{"formula": "Mg5In3", "sg": "Fmmm", "xc": "r²SCAN", "ε2 at 3 eV excluding the intraband (Drude) term": 6.2, "ε2 at 5 eV excluding the intraband (Drude) term": 1.0}
{"formula": "Ca2AgAu4Sn3", "sg": "P-4m2", "xc": "r²SCAN", "ε2 at 0.5 eV excluding the intraband (Drude) term": 74, "ε2 at 0.75 eV excluding the intraband (Drude) term": 36, "ε2 at 1 eV excluding the intraband (Drude) term": 20, "ε2 at 1.25 eV excluding the intraband (Drude) term": 16, "ε2 at 1.5 eV excluding the intraband (Drude) term": 15, "ε2 at 2 eV excluding the intraband (Drude) term": 15}
{"formula": "Hf3TaC2As2", "sg": "P3m1", "xc": "r²SCAN", "ε2 at 3 eV excluding the intraband (Drude) term": 12, "ε2 at 5 eV excluding the intraband (Drude) term": 10}
{"formula": "MnRhGa", "sg": "P63/mmc", "xc": "r²SCAN", "ε2 at 3 eV excluding the intraband (Drude) term": 10, "ε2 at 5 eV excluding the intraband (Drude) term": 8.1}
{"formula": "Ag8AuF6", "sg": "P-3", "xc": "r²SCAN", "ε2 at 3 eV excluding the intraband (Drude) term": 2.9, "ε2 at 5 eV excluding the intraband (Drude) term": 3.3}
{"formula": "YPd3Ge2", "sg": "P63/mmc", "xc": "r²SCAN", "ε2 at 3 eV excluding the intraband (Drude) term": 9.1, "ε2 at 5 eV excluding the intraband (Drude) term": 7.2}
{"formula": "Ti2V4Si3C3", "sg": "C2/c", "xc": "r²SCAN", "ε2 at 0.5 eV excluding the intraband (Drude) term": 73, "ε2 at 0.75 eV excluding the intraband (Drude) term": 44, "ε2 at 1 eV excluding the intraband (Drude) term": 34, "ε2 at 1.25 eV excluding the intraband (Drude) term": 25, "ε2 at 1.5 eV excluding the intraband (Drude) term": 18, "ε2 at 2 eV excluding the intraband (Drude) term": 17}
{"formula": "RuCuZn2", "sg": "Fm-3m", "xc": "r²SCAN", "ε2 at 3 eV excluding the intraband (Drude) term": 10, "ε2 at 5 eV excluding the intraband (Drude) term": 7.2}
{"formula": "Sr3Ag2In", "sg": "P4/mmm", "xc": "r²SCAN", "ε2 at 3 eV excluding the intraband (Drude) term": 6.5, "ε2 at 5 eV excluding the intraband (Drude) term": 4.0}
{"formula": "α-CeAl3", "xc": "r²SCAN", "ε2 at 0.5 eV excluding the intraband (Drude) term": 53, "ε2 at 0.75 eV excluding the intraband (Drude) term": 43, "ε2 at 1 eV excluding the intraband (Drude) term": 46, "ε2 at 1.25 eV excluding the intraband (Drude) term": 39, "ε2 at 1.5 eV excluding the intraband (Drude) term": 33, "ε2 at 2 eV excluding the intraband (Drude) term": 23}
{"formula": "Au2RhIn", "sg": "I-4m2", "xc": "r²SCAN", "ε2 at 3 eV excluding the intraband (Drude) term": 15, "ε2 at 5 eV excluding the intraband (Drude) term": 7.7}
{"formula": "ScMn4Al8", "sg": "I4/mmm", "xc": "r²SCAN", "ε2 at 0.5 eV excluding the intraband (Drude) term": 66, "ε2 at 0.75 eV excluding the intraband (Drude) term": 49, "ε2 at 1 eV excluding the intraband (Drude) term": 42, "ε2 at 1.25 eV excluding the intraband (Drude) term": 34, "ε2 at 1.5 eV excluding the intraband (Drude) term": 29, "ε2 at 2 eV excluding the intraband (Drude) term": 23}
{"formula": "MgPd6In", "sg": "I4mm", "xc": "r²SCAN", "ε2 at 0.5 eV excluding the intraband (Drude) term": 61, "ε2 at 0.75 eV excluding the intraband (Drude) term": 62, "ε2 at 1 eV excluding the intraband (Drude) term": 51, "ε2 at 1.25 eV excluding the intraband (Drude) term": 39, "ε2 at 1.5 eV excluding the intraband (Drude) term": 29, "ε2 at 2 eV excluding the intraband (Drude) term": 20}
{"formula": "RhPtAs", "sg": "F-43m", "xc": "r²SCAN", "ε2 at 3 eV excluding the intraband (Drude) term": 12, "ε2 at 5 eV excluding the intraband (Drude) term": 9.7}
{"formula": "InNb2S4", "sg": "Imm2", "xc": "r²SCAN", "ε2 at 3 eV excluding the intraband (Drude) term": 13, "ε2 at 5 eV excluding the intraband (Drude) term": 12}
{"formula": "YMgIn", "sg": "P63/mmc", "xc": "r²SCAN", "ε2 at 3 eV excluding the intraband (Drude) term": 15, "ε2 at 5 eV excluding the intraband (Drude) term": 5.3}
{"formula": "Y2CoRuSi2", "sg": "P-4m2", "xc": "r²SCAN", "ε2 at 0.5 eV excluding the intraband (Drude) term": 35, "ε2 at 0.75 eV excluding the intraband (Drude) term": 37, "ε2 at 1 eV excluding the intraband (Drude) term": 34, "ε2 at 1.25 eV excluding the intraband (Drude) term": 26, "ε2 at 1.5 eV excluding the intraband (Drude) term": 20, "ε2 at 2 eV excluding the intraband (Drude) term": 14}
{"formula": "La4GeSb2Se", "sg": "P2/m", "xc": "r²SCAN+rVV10", "ε2 at 0.5 eV excluding the intraband (Drude) term": 25, "ε2 at 0.75 eV excluding the intraband (Drude) term": 16, "ε2 at 1 eV excluding the intraband (Drude) term": 12, "ε2 at 1.25 eV excluding the intraband (Drude) term": 11, "ε2 at 1.5 eV excluding the intraband (Drude) term": 11, "ε2 at 2 eV excluding the intraband (Drude) term": 8.1}
{"formula": "Mg4PtAu", "sg": "R-3m", "xc": "r²SCAN", "ε2 at 0.5 eV excluding the intraband (Drude) term": 31, "ε2 at 0.75 eV excluding the intraband (Drude) term": 19, "ε2 at 1 eV excluding the intraband (Drude) term": 20, "ε2 at 1.25 eV excluding the intraband (Drude) term": 47, "ε2 at 1.5 eV excluding the intraband (Drude) term": 28, "ε2 at 2 eV excluding the intraband (Drude) term": 13}
{"formula": "SrCu4Ag", "sg": "Cmmm", "xc": "r²SCAN", "ε2 at 3 eV excluding the intraband (Drude) term": 6.3, "ε2 at 5 eV excluding the intraband (Drude) term": 3.8}
{"formula": "Y6Sn2BiSe3", "sg": "C2/m", "xc": "r²SCAN+rVV10", "ε2 at 3 eV excluding the intraband (Drude) term": 9.5, "ε2 at 5 eV excluding the intraband (Drude) term": 8.4}
{"formula": "LaCuPO", "sg": "P4/nmm", "xc": "r²SCAN", "ε2 at 0.5 eV excluding the intraband (Drude) term": 10, "ε2 at 0.75 eV excluding the intraband (Drude) term": 1.8, "ε2 at 1 eV excluding the intraband (Drude) term": 0.30, "ε2 at 1.25 eV excluding the intraband (Drude) term": 0.33, "ε2 at 1.5 eV excluding the intraband (Drude) term": 0.38, "ε2 at 2 eV excluding the intraband (Drude) term": 2.7}
{"formula": "Ti2MnRh", "sg": "Fm-3m", "xc": "r²SCAN", "ε2 at 3 eV excluding the intraband (Drude) term": 22, "ε2 at 5 eV excluding the intraband (Drude) term": 12}
{"formula": "Fe2ZnC", "sg": "R3m", "xc": "r²SCAN", "ε2 at 0.5 eV excluding the intraband (Drude) term": 22, "ε2 at 0.75 eV excluding the intraband (Drude) term": 17, "ε2 at 1 eV excluding the intraband (Drude) term": 16, "ε2 at 1.25 eV excluding the intraband (Drude) term": 24, "ε2 at 1.5 eV excluding the intraband (Drude) term": 25, "ε2 at 2 eV excluding the intraband (Drude) term": 21}
{"formula": "Y2FeGa", "sg": "P4/mmm", "xc": "r²SCAN", "ε2 at 3 eV excluding the intraband (Drude) term": 15, "ε2 at 5 eV excluding the intraband (Drude) term": 6.6}
{"formula": "Hf7B4C4", "sg": "Immm", "xc": "r²SCAN", "ε2 at 0.5 eV excluding the intraband (Drude) term": 18, "ε2 at 0.75 eV excluding the intraband (Drude) term": 18, "ε2 at 1 eV excluding the intraband (Drude) term": 20, "ε2 at 1.25 eV excluding the intraband (Drude) term": 19, "ε2 at 1.5 eV excluding the intraband (Drude) term": 18, "ε2 at 2 eV excluding the intraband (Drude) term": 16}
{"formula": "HfTiCSe", "sg": "R3m", "xc": "r²SCAN", "ε2 at 3 eV excluding the intraband (Drude) term": 10, "ε2 at 5 eV excluding the intraband (Drude) term": 12}
{"formula": "Tb2FeSi2", "sg": "C2/m", "xc": "r²SCAN", "ε2 at 0.5 eV excluding the intraband (Drude) term": 39, "ε2 at 0.75 eV excluding the intraband (Drude) term": 30, "ε2 at 1 eV excluding the intraband (Drude) term": 28, "ε2 at 1.25 eV excluding the intraband (Drude) term": 25, "ε2 at 1.5 eV excluding the intraband (Drude) term": 21, "ε2 at 2 eV excluding the intraband (Drude) term": 17}
{"formula": "Y5Rh6Zn", "sg": "Immm", "xc": "r²SCAN", "ε2 at 3 eV excluding the intraband (Drude) term": 10, "ε2 at 5 eV excluding the intraband (Drude) term": 11}
{"formula": "La3RhIr", "sg": "C2/m", "xc": "r²SCAN", "ε2 at 3 eV excluding the intraband (Drude) term": 15, "ε2 at 5 eV excluding the intraband (Drude) term": 8.0}
{"formula": "Y4RhIn3", "sg": "P4/mmm", "xc": "r²SCAN", "ε2 at 3 eV excluding the intraband (Drude) term": 12, "ε2 at 5 eV excluding the intraband (Drude) term": 8.8}
{"formula": "BaPt2BiSb", "sg": "P21/m", "xc": "r²SCAN+rVV10", "ε2 at 3 eV excluding the intraband (Drude) term": 9.7, "ε2 at 5 eV excluding the intraband (Drude) term": 8.2}